DFT results

Q: What does r2SCAN give for Ir-193 Moessbauer spectrometry of cubic AlCrIrV (F-43m)?
A: The Ir IS vs. Ir metal is 0.91 mm/s and the quadrupole splitting ΔE_Q of Ir is 0.00 mm/s.

Task: estimate the r²SCAN+rVV10 result for triclinic C9H9BrN2O4 (P-1).
Answer: stiffness matrix element C44 4.8 GPa, stiffness matrix element C55 7.5 GPa, stiffness matrix element C66 3.5 GPa, stiffness matrix element C14 -2.1 GPa, stiffness matrix element C15 -3.3 GPa and stiffness matrix element C16 -3.7 GPa

Task: estimate the r²SCAN+rVV10 result for triclinic Br6CsHPd (P-1).
Answer: m_e* (DOS) 1.1 m_e, effective density of states for electrons at room temperature 3.1e+19 per cm³, energy difference between the first and second conduction bands 0.35 eV, m_h 2.0 m_e, effective hole mass for density of states calculations 5.4 m_e and 300 K effective density of valence-band states N_V 3.1e+20 per cm³

Task: estimate the r²SCAN with HSE06 band edges result for Ti_{i} in h-BaO3Ti (remark: further charges may be stable; The perfect crystal gains by a distortion that a defect or a carrier set off in another calculation, so it is probably unstable at 0 K, and these numbers are for the undistorted form).
Answer: transition level ε(4+/3+) measured from the VBM 2.46 eV

Task: estimate the r²SCAN+rVV10 result for leiteite (As2O4Zn) (for T = 300 K).
Answer: a-axis phonon thermal conductivity κ_ph 4.5 W/m·K, κ_L along b 4.0 W/m·K and phonon thermal conductivity parallel to c 1.7 W/m·K

Task: estimate the r2SCAN result for trigonal HfMn8Mo3 (P3m1).
Answer: density of states at the Fermi level with spin-orbit coupling 0.69 per eV per atom

Task: estimate the HSE06+SOC result for holes in GeB4O7 (Pmn21).
Answer: largest ratio of power factor to scattering time at room temperature 8.0 ×10¹⁰ W/(m K² s), largest ratio of power factor to scattering time at 600 K 26 ×10¹⁰ W/(m K² s) and largest ratio of power factor to scattering time at 900 K 40 ×10¹⁰ W/(m K² s)

Q: What does r2SCAN give for La2WCrC3 (Cm)?
A: The stiffness matrix element C46 is -4.6 GPa.

Q: What does PBEsol give for tetragonal CsIN3Rb (P4212)?
A: The E_f is -0.70 eV/atom.

Q: What does r2SCAN give for cubic Cr4MoNb (F-43m)?
A: The mean atomic volume is 13.3 Å³/atom.

Q: What does r2SCAN give for orthorhombic AlLiSe2 (Pna21)?
A: The G-modulus is 20 GPa and the modulus of elasticity in tension is 51 GPa.

Task: estimate the r2SCAN result for trigonal AgAlF6Zn (P-31c).
Answer: number of 2p electrons per fluorine atom in filled states 5.7 and centre of gravity of the occupied F 2p states with respect to the top of the valence band -4.55 eV

Task: estimate the r2SCAN result for orthorhombic AgGaO4Pd (Imma).
Answer: electron effective mass along [100] 0.43 m_e, electron effective mass along c 0.48 m_e and m_e*[010] 0.79 m_e

Q: What does BEEF-vdW give for MgCd2HgTe4 (Pm)?
A: The E_f is -0.45 eV/atom.

Q: What does r2SCAN give for the monoclinic B4CoFe3 (012) surface (Pm) (outermost layer 2 B, subsurface FeCo and, on the other side, outermost layer 2 B, subsurface 2 Fe)?
A: The average surface energy is 2.13 J m-2 and the average isotropic surface stress (positive = tensile) is 4.2 N/m.

Q: What does r²SCAN+rVV10 give for triclinic C12H8Br2CuN2O5 (P-1)?
A: The number of 2p electrons per nitrogen atom in filled states is 3.6, the centre of gravity of the occupied N 2p states with respect to the top of the valence band is -5.35 eV, the number of 1s electrons per hydrogen atom in filled states is 0.6, the centre of gravity of the occupied H 1s states with respect to the top of the valence band is -6.36 eV, the number of 3d electrons per copper atom in filled states is 9.2 and the centre of gravity of the occupied Cu 3d states with respect to the top of the valence band is -1.99 eV.

Q: What does r²SCAN+rVV10 give for orthorhombic CaMgP2Ra (Cmc21)?
A: The electron effective mass m* is 0.39 m_e.

Q: What does r²SCAN+rVV10 give for C16H20S2 (C2221)?
A: The average Bader volume per C atom is 8.4 Å^3, the average Bader volume per H atom is 6.7 Å^3 and the average Bader volume per S atom is 26.9 Å^3.

Q: What does r²SCAN+rVV10 give for trigonal BaCl6LaLi (P-31c)?
A: The E_f is -2.65 eV/atom.

Task: estimate the HSE06 result for tetragonal CdCl6Cs2Cu (I4/mmm).
Answer: maximum magnitude of the atomic-sphere moment μ(Cu) 0.66 Bohr magnetons

Q: What does HSE06 give for cubic O12PbRb4U3 (Im-3m)?
A: The calculated E_g (with SOC) is 3.05 eV.

Task: estimate the PBEsol result for Ta4Cr3 (P6/mmm).
Answer: minimum optical phonon frequency ω_min at the Γ point (imaginary modes negative) 113.3 cm⁻¹

Q: What does r²SCAN+rVV10 give for non-crystalline Ti0.84Si0.09Nb0.07O2.04 (remark: a learned potential made the glass; this method failed its lab check; its conductivities tend to be low)?
A: The thermal conductivity (Allen-Feldman, 300 K) is 1.15 W/m·K and the thermal diffusivity (300 K) is 0.448 mm²/s.

Task: estimate the r2SCAN result for B2 ZnZr.
Answer: superconducting T_c for a Coulomb pseudopotential of 0.10 0.00 K and superconducting T_c for a Coulomb pseudopotential of 0.16 0.00 K

Task: estimate the r²SCAN with HSE06 band edges result for Ga_{Sn} in tetragonal Ba3Sn2 (P43212).
Answer: zero-phonon line for hole capture in charge state -1 0.45 eV, reorganisation energy λ for hole capture by a centre of charge -1 0.05 eV, luminescence peak if a centre of charge -1 captures a hole radiatively 0.40 eV and PL FWHM (300 K, hole capture, initial charge -1) 0.13 eV

Q: What does r²SCAN+U give for La3Fe2O10 (C2/m)?
A: The phonon band center is 318 cm⁻¹, the Debye temperature from the first moment of the phonon density of states is 611 K, the largest frequency gap in the phonon band structure is 0 cm⁻¹, the ZPE is 59.2 meV per atom and the c_V(298 K) is 0.435 kJ/(kg K).

Q: What does r2SCAN give for tetragonal Rh3VZn2 (P4/mmm)?
A: The DOS at the Fermi level is 0.42 per eV per atom.

Q: What does r2SCAN give for monoclinic Au6ZnZr (C2/m)?
A: The E_f is -0.31 eV/atom.

Q: What does r²SCAN+U give for SrMn2(PO4)2 (R-3)?
A: The number of 3d electrons per manganese atom in filled states is 5.2, the centre of gravity of the occupied Mn 3d states with respect to the top of the valence band is -2.16 eV, the number of 3p electrons per phosphorus atom in filled states is 1.1, the centre of gravity of the occupied P 3p states with respect to the top of the valence band is -5.77 eV, the number of 2p electrons per oxygen atom in filled states is 5.1 and the centre of gravity of the occupied O 2p states with respect to the top of the valence band is -3.57 eV.

Q: What does r2SCAN give for Au (Fm-3m)?
A: The RMS Fermi speed is 1.44 ×10⁶ m/s, the logarithmic average phonon frequency ω_log is 8.6 meV, the ħω̄_2 is 10 meV, the λ⟨(ħω)²⟩ is 21 meV², the phonon energy at 50% of the integrated e-ph coupling strength λ is 8.8 meV and the high-energy cut-off of the phonon spectrum is 18 meV.

Task: estimate the r²SCAN+rVV10 with HSE06 band edges result for V_{Se} in orthorhombic BaIn2Se4 (Fddd) (32h site at (0.0, 0.25, 0.66), under the most favorable growth conditions for the defect) (remark: further charges may be stable).
Answer: defect formation energy at the valence band maximum (q = +2) -0.88 eV, defect formation energy at the valence band maximum (q = +1) 0.56 eV, defect formation energy at the valence band maximum (q = 0) 1.40 eV, defect formation energy at the valence band maximum (q = -1) 3.71 eV and defect formation energy at the valence band maximum (q = -2) 6.30 eV

Task: estimate the r2SCAN result for monoclinic Au2Ba8PdRh (P2/m).
Answer: ρλ product along the least favorable axis 59.7 ×10⁻¹⁶ Ω m²